{"compound": "Y3SBr7", "space_group": "#156", "method": "r²SCAN+rVV10", "Y-site Vzz [×10²¹ V/m²]": -2.02, "ηQ(Y)": 0.97, "S-site Vzz [×10²¹ V/m²]": 0.13, "ηQ(S)": 0.00, "magnitude of the S quadrupole coupling constant [MHz]": 0.218, "max. NQR freq. (S) [MHz]": 0.109}
{"compound": "SrIr3Ga4", "space_group": "P4/mmm", "method": "r²SCAN", "Sr-site Vzz [×10²¹ V/m²]": 8.33, "ηQ(Sr)": 0.00, "magnitude of the Sr quadrupole coupling constant [MHz]": 61.4, "max. NQR freq. (Sr) [MHz]": 10.2, "Ga-site Vzz [×10²¹ V/m²]": -0.89, "ηQ(Ga)": 0.22}
{"compound": "CaIr3Sn2", "space_group": "#191", "method": "r²SCAN", "Ca-site Vzz [×10²¹ V/m²]": 0.19, "ηQ(Ca)": 0.00, "magnitude of the Ca quadrupole coupling constant [MHz]": 0.185, "max. NQR freq. (Ca) [MHz]": 0.040, "Sn-site Vzz [×10²¹ V/m²]": -16.8, "ηQ(Sn)": 0.00}
{"compound": "Ce2Tc2Si2C", "space_group": "#12", "method": "r²SCAN", "Tc-site Vzz [×10²¹ V/m²]": -2.32, "ηQ(Tc)": 0.27, "magnitude of the Tc quadrupole coupling constant [MHz]": 7.22, "max. NQR freq. (Tc) [MHz]": 1.20, "Si-site Vzz [×10²¹ V/m²]": 4.02, "ηQ(Si)": 0.64}
{"compound": "CsPaB2O6", "space_group": "Pmn21", "method": "r²SCAN", "Cs-site Vzz [×10²¹ V/m²]": 2.79, "ηQ(Cs)": 0.82, "magnitude of the Cs quadrupole coupling constant [MHz]": 0.231, "max. NQR freq. (Cs) [MHz]": 0.046, "Pa-site Vzz [×10²¹ V/m²]": -15.0, "ηQ(Pa)": 0.48}
{"compound": "RhVO4", "space_group": "Cmmm", "method": "r²SCAN", "Rh-site Vzz [×10²¹ V/m²]": -7.87, "ηQ(Rh)": 0.65, "V-site Vzz [×10²¹ V/m²]": -4.24, "ηQ(V)": 0.25, "magnitude of the V quadrupole coupling constant [MHz]": 5.33, "max. NQR freq. (V) [MHz]": 1.14}
{"compound": "Ca4NTe2", "space_group": "I4/mmm", "method": "r²SCAN+rVV10", "N-site Vzz [×10²¹ V/m²]": 1.00, "ηQ(N)": 0.00, "magnitude of the N quadrupole coupling constant [MHz]": 0.493, "max. NQR freq. (N) [MHz]": 0.370, "Te-site Vzz [×10²¹ V/m²]": -5.05, "ηQ(Te)": 0.00}
{"compound": "Na2Cd3Si3O10", "space_group": "#15", "method": "r²SCAN", "Na-site Vzz [×10²¹ V/m²]": 1.26, "ηQ(Na)": 0.53, "magnitude of the Na quadrupole coupling constant [MHz]": 3.16, "max. NQR freq. (Na) [MHz]": 1.65}
{"compound": "Sc4Rh2PtSn", "space_group": "#166", "method": "r²SCAN", "Rh-site Vzz [×10²¹ V/m²]": -0.09, "ηQ(Rh)": 0.00, "Sn-site Vzz [×10²¹ V/m²]": -1.27, "ηQ(Sn)": 0.00}
{"compound": "Tl2FeCrF6", "space_group": "#139", "method": "r²SCAN+U", "Tl-site Vzz [×10²¹ V/m²]": 1.90, "ηQ(Tl)": 0.00, "Fe-site Vzz [×10²¹ V/m²]": 14.7, "ηQ(Fe)": 0.00, "Cr-site Vzz [×10²¹ V/m²]": -3.62, "ηQ(Cr)": 0.00}
{"compound": "AgV(SO4)2", "space_group": "#148", "method": "r²SCAN+U", "S-site Vzz [×10²¹ V/m²]": -3.13, "ηQ(S)": 0.00, "magnitude of the S quadrupole coupling constant [MHz]": 5.25, "max. NQR freq. (S) [MHz]": 2.63}
{"compound": "Ba3SiO3(PO4)(OH)", "space_group": "#5", "method": "r²SCAN", "P-site Vzz [×10²¹ V/m²]": -0.70, "ηQ(P)": 1}
{"compound": "LaRh2SnAs", "space_group": "#129", "method": "r²SCAN", "La-site Vzz [×10²¹ V/m²]": -2.69, "ηQ(La)": 0.00, "magnitude of the La quadrupole coupling constant [MHz]": 13.4, "max. NQR freq. (La) [MHz]": 2.87, "Sn-site Vzz [×10²¹ V/m²]": -3.69, "ηQ(Sn)": 0.00}
{"compound": "Eu3WO6Cl3", "space_group": "#176", "method": "r²SCAN", "W-site Vzz [×10²¹ V/m²]": -50.1, "ηQ(W)": 0.00, "O-site Vzz [×10²¹ V/m²]": 2.65, "ηQ(O)": 0.73, "magnitude of the O quadrupole coupling constant [MHz]": 1.64, "max. NQR freq. (O) [MHz]": 0.453}
{"compound": "ScMg2Pt9", "space_group": "#123", "method": "r²SCAN", "Sc-site Vzz [×10²¹ V/m²]": -0.04, "ηQ(Sc)": 0.00, "magnitude of the Sc quadrupole coupling constant [MHz]": 0.229, "max. NQR freq. (Sc) [MHz]": 0.049, "Mg-site Vzz [×10²¹ V/m²]": 0.06, "ηQ(Mg)": 0.00}
{"compound": "NiScIO6", "space_group": "#163", "method": "r²SCAN", "O-site Vzz [×10²¹ V/m²]": 14.5, "ηQ(O)": 0.45, "magnitude of the O quadrupole coupling constant [MHz]": 9.00, "max. NQR freq. (O) [MHz]": 2.60}
{"compound": "LaAu2Zn5", "space_group": "#71", "method": "r²SCAN", "La-site Vzz [×10²¹ V/m²]": 11.8, "ηQ(La)": 0.67, "magnitude of the La quadrupole coupling constant [MHz]": 58.9, "max. NQR freq. (La) [MHz]": 12.0}
{"compound": "Nb5MoRu2", "space_group": "I4/mmm", "method": "r²SCAN", "Mo-site Vzz [×10²¹ V/m²]": -6.57, "ηQ(Mo)": 0.00, "magnitude of the Mo quadrupole coupling constant [MHz]": 3.50, "max. NQR freq. (Mo) [MHz]": 1.05, "Ru-site Vzz [×10²¹ V/m²]": 7.70, "ηQ(Ru)": 0.36}
{"compound": "CaYPt4Si4", "space_group": "#99", "method": "r²SCAN", "Ca-site Vzz [×10²¹ V/m²]": 0.95, "ηQ(Ca)": 0.00, "magnitude of the Ca quadrupole coupling constant [MHz]": 0.936, "max. NQR freq. (Ca) [MHz]": 0.201, "Y-site Vzz [×10²¹ V/m²]": 3.17, "ηQ(Y)": 0.00}
{"compound": "Ba8PdPtAg2", "space_group": "#10", "method": "r²SCAN", "Pd-site Vzz [×10²¹ V/m²]": -3.11, "ηQ(Pd)": 0.12, "magnitude of the Pd quadrupole coupling constant [MHz]": 49.6, "max. NQR freq. (Pd) [MHz]": 14.8, "Ag-site Vzz [×10²¹ V/m²]": 2.89, "ηQ(Ag)": 0.76}
{"compound": "Sc2Pt2Ag", "space_group": "#127", "method": "r²SCAN", "Sc-site Vzz [×10²¹ V/m²]": 3.34, "ηQ(Sc)": 0.07, "magnitude of the Sc quadrupole coupling constant [MHz]": 17.8, "max. NQR freq. (Sc) [MHz]": 3.81, "Ag-site Vzz [×10²¹ V/m²]": 11.3, "ηQ(Ag)": 0.00}
{"compound": "Sm3Co11B4", "space_group": "P6/mmm", "method": "r²SCAN", "B-site Vzz [×10²¹ V/m²]": -0.19, "ηQ(B)": 0.00, "magnitude of the B quadrupole coupling constant [MHz]": 0.190, "max. NQR freq. (B) [MHz]": 0.095}
{"compound": "W2FeRh9", "space_group": "P4/mmm", "method": "r²SCAN", "Fe-site Vzz [×10²¹ V/m²]": 0.95, "ηQ(Fe)": 0.52}
{"compound": "Sc2Mg2CuAgAu2", "space_group": "#115", "method": "r²SCAN", "Sc-site Vzz [×10²¹ V/m²]": -0.25, "ηQ(Sc)": 0.57, "magnitude of the Sc quadrupole coupling constant [MHz]": 1.36, "max. NQR freq. (Sc) [MHz]": 0.280, "Mg-site Vzz [×10²¹ V/m²]": -0.05}